With r²SCAN+rVV10, we obtain for Cs3Cu3As2 [R-3m, No. 166] a nearest neighbours (Cu–As) of 2.32 Å, a nearest neighbours (Cs–As) of 3.63 Å and a nearest neighbours (Cs–Cu) of 3.64 Å.
With DFT (r2SCAN), we obtain for Sr2Pd3Au4 [Fmmm, No. 69] a unscreened plasma energy of free electrons of 3.92 eV, a least unscreened plasma energy over polarisations of 3.37 eV, a lowest plasmon of 22.34 eV, a plasmonic quality −ε1/ε2 at 633 nm of 0.12, a sunlight absorbed by an opaque piece of 44 % and a daylight through a 10 nm film of 26 %.
With DFT-PBEsol, we obtain for potassium azide [R-3m, No. 166] a density of 1.671 g/cm³, a mean distance to the nearest neighbour of 1.597 Å, a lattice constant a of 4.157 Å, a lattice constant c of 16.16 Å and a mean distance from the K site to its 6 nearest neighbours of 2.835 Å. Experiment gives KN3 (I4/mcm) a density of 2.04 g/cm³ (293 K).
Calculations on Na2TlGdI6 [C2, No. 5] with r²SCAN+rVV10 yield a sizes of spin moments (with spin-orbit coupling, Gd) of 6.98 μB and a net spin moment (with spin-orbit coupling) of 6.98 μB per formula unit.